Sc6C2O3N (C2/m) | DFT (r2SCAN) | shear modulus: 137 GPa | E-modulus: 329 GPa | transverse contraction ratio: 0.20 | crystal density: 4.22 g/cm3 | B: 184 GPa | Ranganathan–Ostoja-Starzewski anisotropy index: 0.03
rocksalt ZrC (Fm-3m), +3% biaxial strain in the (110) plane | DFT (r2SCAN) (remark: without LO-TO splitting) | maximum zone-center phonon frequency (no LO-TO splitting): 401 cm-1 [expt.: unstrained ZrC (Fm-3m): zone-centre TO phonon 13 THz (zone-centre optical mode, TO and LO not distinguished)]